First-principles data

Formula  Symmetry  Case  Method  Remark  Result
ZrHfNbN3  P3m1  -2.25% biaxial strain in the (0001) plane, other dimensions held  GGA-PBEsol  -  near-Fermi-level density of states (DOS, window half-width ≈ 0.2 eV) 0.331 states/eV per atom; energy difference ΔE with respect to the unstrained lattice 24.87 meV atom⁻¹; avg. in-plane stress (+ = tension) -16.55 GPa
Mn4SnTe8  R-3m, #166  -  r²SCAN+rVV10  -  EFG tensor eigenvalue Vzz for Sn -2.81 ×10²¹ V/m²; tin electric field gradient (EFG) asymmetry parameter 0.00
MnCoP  Pnma, #62  -  r²SCAN  -  average partial charge on manganese by Bader partitioning 0.86 e; average partial charge on cobalt by Bader partitioning -0.02 e; average partial charge on phosphorus by Bader partitioning -0.83 e
MnAmOTe2  C2/m, #12  -  r²SCAN  metallic, and in good metals electrons carry most of the heat  bulk modulus divided by modulus of rigidity 2.46; longitudinal acoustic velocity 3.25 km s⁻¹; sound velocity vT (shear mode) 1.67 km s⁻¹; average acoustic velocity 1.87 km s⁻¹; TD 198 K; minimal lattice thermal conductivity (k_min) 0.46 W/(m K)